r²SCAN+rVV10 with HSE06 band edges predicts that the SrO(100) [Fm-3m]/ScNiSb(110) [F-43m] interface has a valence offset (film less substrate) of -3.35 eV and a conduction offset (film less substrate) of 1.07 eV. r²SCAN+rVV10 with HSE06 band edges gives the Ag2ZnSiS4(010) [Pc]/SrTe(100) [Fm-3m] interface a valence offset (film less substrate) of -1.06 eV and a conduction offset (film less substrate) of -0.28 eV. r²SCAN+rVV10 with HSE06 band edges gives C2/c Li3TaO4(001) on P63/mmc MgMoN2(10-12) a valence offset (film less substrate) of -3.38 eV and a conduction offset (film less substrate) of 1.50 eV. r²SCAN+rVV10 with HSE06 band edges predicts that the ZrSe3(101) [P21/m]/ZnIn2Se4(100) [I-4] interface has a valence offset (film less substrate) of 0.703 eV and a conduction offset (film less substrate) of -0.166 eV. r²SCAN+rVV10 with HSE06 band edges gives the SiC(110) [F-43m]/TlAlF4(001) [P4/mmm] interface a valence offset (film less substrate) of 0.623 eV and a conduction offset (film less substrate) of -2.42 eV. r²SCAN+rVV10 with HSE06 band edges predicts that the K3P(10-10) [P63/mmc]/AlInN2(010) [Pmc21] [wurtzite (10-10)] interface has a valence offset (film less substrate) of 0.995 eV and a conduction offset (film less substrate) of -0.647 eV. r²SCAN+rVV10 with HSE06 band edges gives the ZnV2O6(10-1) [C2/m]/Rb2ZnCl4(001) [Pnma] interface a valence offset (film less substrate) of 0.402 eV and a conduction offset (film less substrate) of -1.98 eV. r²SCAN+rVV10 with HSE06 band edges predicts that the Ge2ON2(110) [Cmc21]/HfO2(210) [Pca21] interface has a valence offset (film less substrate) of -0.16 eV and a conduction offset (film less substrate) of -1.74 eV. r²SCAN+rVV10 with HSE06 band edges predicts that the Ba5Nb4O15(0001) [P-3m1]/AuBr(001) [P42/ncm] interface has a valence offset (film less substrate) of -0.51 eV and a conduction offset (film less substrate) of 1.09 eV. r²SCAN+rVV10 with HSE06 band edges predicts that the Ge(100) [Fd-3m]/RuTe2(100) [Pa-3] interface has a valence offset (film less substrate) of 1.17 eV and a conduction offset (film less substrate) of 1.14 eV. r²SCAN+rVV10 with HSE06 band edges gives the CuAlO2(11-20) [P63/mmc]/SnO2(101) [P42/mnm] interface a valence offset (film less substrate) of 2.09 eV and a conduction offset (film less substrate) of 2.74 eV. r²SCAN+rVV10 with HSE06 band edges gives the BN(110) [F-43m]/InAs(110) [F-43m] interface a valence offset (film less substrate) of -1.91 eV and a conduction offset (film less substrate) of 3.59 eV.